At the PBEsol with the coupling to phonons level, tetragonal Th2La (I4/mmm) shows a Sommerfeld coefficient γ of 23.67 mJ/(mol K²).
According to DFT (r2SCAN), tetragonal Ru4V2SiAs (P4/mmm) has a density of 9.56 g/cm³, a cohesive energy of 5.69 eV/atom and a states at Fermi level of 0.21 per eV per atom.